Crystal; Space group; Functional; Result
ZrPd6Pt; P4/mmm; DFT-r2SCAN; DOS at EF with SOC 0.85 per eV per atom
Zr3TaMn8; Cm; DFT-r2SCAN; "DOS at EF with SOC 0.73 per eV per atom; cohesive energy with SOC 4.28 eV/atom"
Au8In2Sb; C2/m; DFT-r2SCAN; DOS at EF with SOC 0.29 per eV per atom
Hf3Co8Ni; R3m; DFT-r2SCAN; "DOS at EF with SOC 0.82 per eV per atom; cohesive energy with SOC 5.19 eV/atom"
CuSbAs2; I-42d; r2SCAN+rVV10; DOS at EF with SOC 0.09 per eV per atom
HfTi2CuN; P4/mmm; DFT-r2SCAN; "DOS at EF with SOC 0.54 per eV per atom; cohesive energy with SOC 5.65 eV/atom"
ZrPd9Te2; P4/mmm; DFT-r2SCAN; DOS at EF with SOC 0.59 per eV per atom
Sc3AuC; P-6; DFT-r2SCAN; DOS at EF with SOC 0.79 per eV per atom
ZrIrCu2; I4/mmm; DFT-r2SCAN; "DOS at EF with SOC 0.33 per eV per atom; cohesive energy with SOC 5.36 eV/atom"
FePd2Au; R3m; DFT-r2SCAN; DOS at EF with SOC 0.60 per eV per atom
Cr5Rh6Ir; Immm; DFT-r2SCAN; "DOS at EF with SOC 0.83 per eV per atom; cohesive energy with SOC 4.78 eV/atom"
Li3AgHg; C2/c; DFT-r2SCAN; DOS at EF with SOC 0.31 per eV per atom
Mg2CoIrAs2; Ibam; DFT-r2SCAN; DOS at EF with SOC 0.32 per eV per atom
ordered AgTe0.5S0.5; Cmc2_1; r2SCAN+rVV10; DOS at EF with SOC 0.10 per eV per atom
Ca3Sb2F; Pnma; r2SCAN+rVV10; DOS at EF with SOC 0.16 per eV per atom
Y3Ru2Pt; P4/mmm; DFT-r2SCAN; "DOS at EF with SOC 0.37 per eV per atom; cohesive energy with SOC 5.59 eV/atom"
Ti2Pt3Cu3; R32; DFT-r2SCAN; "DOS at EF with SOC 0.39 per eV per atom; cohesive energy with SOC 5.14 eV/atom"
HfTa4Ru5; P4/mmm; DFT-r2SCAN; "DOS at EF with SOC 0.69 per eV per atom; cohesive energy with SOC 7.11 eV/atom"
Na2YPaSe4; P2/m; r2SCAN+rVV10; DOS at EF with SOC 0.32 per eV per atom
Gd2Cu2Tl; Cmmm; DFT-r2SCAN; DOS at EF with SOC 0.68 per eV per atom
YbPdCu4; F-43m; DFT-r2SCAN; DOS at EF with SOC 1.04 per eV per atom
Rb2Sc2Sb2S; I4/mmm; r2SCAN+rVV10; DOS at EF with SOC 0.19 per eV per atom
Ta6Mo5Mn; Immm; DFT-r2SCAN; DOS at EF with SOC 0.62 per eV per atom
U2Co6Al19; C2/m; DFT-r2SCAN; DOS at EF with SOC 0.33 per eV per atom
Sc2AuGa; P4/mmm; DFT-r2SCAN; DOS at EF with SOC 0.51 per eV per atom
TbAu2Al2; P4/nmm; DFT-r2SCAN; DOS at EF with SOC 0.40 per eV per atom
Na3NiOs2O9; P-3m1; r2SCAN+U; DOS at EF with SOC 0.27 per eV per atom
Mo2IrPd; Pmm2; DFT-r2SCAN; DOS at EF with SOC 0.64 per eV per atom
ZrTiTe3; P2_1/m; r2SCAN+rVV10; DOS at EF with SOC 0.41 per eV per atom
AuZnAl4; P4/mmm; DFT-r2SCAN; DOS at EF with SOC 0.20 per eV per atom
YMg5Pt2; Immm; DFT-r2SCAN; "DOS at EF with SOC 0.44 per eV per atom; cohesive energy with SOC 3.49 eV/atom"
ScZnSn; P63/mmc; DFT-r2SCAN; DOS at EF with SOC 0.44 per eV per atom